DFT results

We ran MS1 on CeS2 in Fm-3m and found that its unit cell volume (Z = 4) is 282.3 Å³.
When PtAu2Zn in Cmm2 is calculated with HSE, the unit-cell volume is 128.0 Å³ and the number of atoms in the cell is 8.
We ran PET-OMAD-S (machine-learned potential) on TaW2TiSi4 in Pmm2 and found that its cell volume V is 117.8 Å³ and its number of atoms in the cell is 8.
We ran GGA-PBEsol on BiNbO4 in Cmcm and found that its cell volume V is 419.3 Å³ and its number of atoms in the cell is 24.
When NiLa2C2 in I4/mmm is calculated with GGA-PBEsol, the unit cell volume (Z = 2) is 180.8 Å³.
When MnTiGe in P-62m is calculated with revTPSS, the unit cell volume (9 atoms) is 120.6 Å³.
We ran GGA-PBEsol on WRuNi2 in I-4m2 and found that its unit cell volume (Z = 2) is 99.43 Å³ and its volume per atom is 12.43 Å³.
We ran r²SCAN on AuSrSi3 in I4mm and found that its cell volume is 193.9 Å³ and its number of formula units Z is 2.
When HfSb in P6_3/mmc is calculated with OFR2, the volume of the unit cell is 189.8 Å³ and the number of atoms in the cell is 8.
We ran r²SCAN on W2Sr3O9 in C2/c and found that its unit cell volume (56 atoms) is 724.1 Å³.
When AcI3 in P63/m is calculated with r²SCAN, the unit-cell volume is 345.9 Å³ and the number of atoms in the cell is 8.
We ran r²SCAN on Rh2O3(II)-type Ga2O3 and found that its conventional cell volume (20 atoms) is 189.1 Å³.